DFT results

formula & space group & case & theory & electronic heat capacity coefficient γ [mJ/(mol K²)] \\
\hline
CoAlGe & P4/nmm & - & PBEsol+DMFT & 5.172 \\
Fe₃PbTe₂ & P6₃/mmc, no. 194 & lattice parameters set to Fe₃GeTe₂ values & PBEsol+DMFT & 122.46 \\
Sr₂RuCdO₆ & C2/m, no. 12 & - & PBEsol+DMFT & 77.26 \\
SrRu₂GeAs & I4mm, no. 107 & (001) biaxial strain, ε = +1% & PBEsol+DMFT & 6.130 \\
Re2CoZn & P4mm & - & PBEsol+DMFT & 16.068 \\
IrCoGe₄ & P4/mmm, no. 123 & - & PBEsol+DMFT & 5.976 \\
Zr₂PdAl₃ & R3̄m, no. 166 & - & PBEsol+DMFT & 14.442 \\
AgNiS₂ & P6₃/mmc, no. 194 & (0001) biaxial strain, ε = +1.5% & PBEsol+DMFT & 9.032 \\